We ran r²SCAN+U on the (10-10) surface of MgZnCoF6 (space group P-31c) (ending in ZnCoF4 over Mg2F4) and found that its surface LUMO depth below the bulk conduction band minimum is 0.59 eV and its tensile surface stress τ averaged over in-plane directions is 1.2 N/m.